Simulation summary

| compound | space group | case | functional | ΔM_tot [Bohr magnetons] |
|---|---|---|---|---|
| scheelite GeHfO4 | - | neutral Vac_Ge, Ge-rich conditions | r2SCAN meta-GGA | 0.0 |
| triclinic perovskite BiNiO3 | - | neutral Vac_O, Wyckoff 2i, x = 0.14, y = 0.97, z = 0.75, oxygen-rich growth | r2SCAN+U | 0.0 |
| Ba4BiInO8 | Cmmm, no. 65 | neutral Vac_Ba, Ba-rich chemical potentials, position 4j, (x, y, z) = (0, 0.15, 0.5) | r2SCAN meta-GGA | 0.0 |
| Au2F8Zn | P21/c, no. 14 | neutral Vac_Au, Au-rich conditions | r2SCAN meta-GGA | 1 |
| HfTi3O8 | P-1 | neutral Ti vacancy, site 2i at 0.23 0.79 0.52, Ti-rich | r2SCAN meta-GGA | 0.0 |
| α-Zn2V2O7 | C2/c | neutral Zn vacancy, Zn-rich | r2SCAN meta-GGA | 0.0 |
| Ge3O8Zn2 | C2/m, no. 12 | neutral Vac_Ge, 2a site (0, 0, 0), Ge-rich conditions | r2SCAN meta-GGA | 0.0 |